DFT results

Ba2Sb [I4/mmm] was studied in r2SCAN+rVV10, where its ε2^inter(3 eV) equals 8.5 and its ε2^inter(5 eV) equals 6.6.
The 155Gd Mössbauer resonance in Ruddlesden–Popper Gd2Na2O10Ti3 was studied in DFT-r2SCAN, where its δ(Gd) relative to the SmPd3 source equals 0.69 mm/s, its quadrupolar coupling constant at the Gd nucleus equals 1.79 mm/s, its principal component of the electric field gradient at the gadolinium site equals 4.06 ×10²¹ V/m² and its asymmetry parameter η of the Gd EFG tensor equals 0.00.
P4Ta [C2/c] was studied in DFT-r2SCAN, where its calculated Eg (with SOC) equals 0.00 eV.
Within r2SCAN+rVV10, fcc Pt(111) grown on cubic RbCl(100) is found to have a minimum interfacial distance of 2.63 Å and an interface dipole potential of 1.98 eV.
amorphous Ta0.6Y0.4O2.1 on GaN was studied in r2SCAN with hybrid band edges (remark: a learned potential made the glass), where its valence-band offset ΔEv (hole barrier) equals 1.19 eV.
Cl on the O site (ClO) in barium tetragermanate-type BaO9Si4 [P321] (Wyckoff position 6g (0.11, 0.79, 0.33), chemical potential limit giving the lowest defect formation energy) was studied in r2SCAN with HSE06 band edges (remark: further charges may be stable), where its formation energy in the 0 charge state with the Fermi level at the valence band maximum equals 5.05 eV and its formation energy in the -1 charge state with the Fermi level at the valence band maximum equals 9.76 eV.
Within r2SCAN+rVV10, BiGaSe [P3m1] (remark: metallic, and in good metals electrons carry most of the heat) is found to have a Pugh's ratio B/G of 2.20, a speed of sound (longitudinal) of 2.68 km s⁻¹, a transverse sound velocity of 1.43 km s⁻¹, an average sound velocity of 1.59 km s⁻¹, a θD of 156 K and a κ_min of 0.33 W m⁻¹ K⁻¹.
Within r2SCAN+rVV10, GeMgSb2 [I-42d] (300 K) is found to have a median free path ℓ of the phonons that carry heat of 170 nm, a median speed of heat-carrying phonons of 1.9 km s⁻¹ and a κ-weighted median phonon relaxation time of 78 ps.
Within DFT-HSE06, Cl substituting for Si (site 1 of 3) in orthorhombic BaSi2 [Pnma] (6.25% Cl) is found to have an a of 8.837 Å, a unit-cell parameter b of 6.734 Å, a unit-cell parameter c of 11.85 Å, an average distance from the dopant site to its 3 nearest neighbors of 3.146 Å and a ΔV/V (per-atom volumes) of 0.742 %.
Au2PuBr6 [C2/c] was studied in r2SCAN+rVV10, where its modulus of the Pu atomic spin moment with SO coupling equals 3.91 Bohr magnetons.
InNSc2Zn [P4/mmm] was studied in DFT-r2SCAN, where its density of states within about 0.2 eV of the Fermi energy equals 0.307 states/eV per atom, its ab-plane unscreened plasma frequency equals 3.101 eV, its bulk resistivity × MFP, directional mean equals 28.21 10⁻¹⁶ Ω m² and its bulk resistivity × MFP, basal plane equals 26.11 10⁻¹⁶ Ω m².
Be2Ta2W [P4/mbm] was studied in DFT-r2SCAN, where its principal component of the electric field gradient at the tantalum site equals -5.60 ×10²¹ V/m², its asymmetry parameter η of the Ta EFG tensor equals 0.03, its Ta quadrupolar coupling magnitude equals 429 MHz, its highest NQR transition frequency for Ta equals 92.0 MHz, its principal component of the electric field gradient at the tungsten site equals 19.7 ×10²¹ V/m² and its asymmetry parameter η of the W EFG tensor equals 0.00.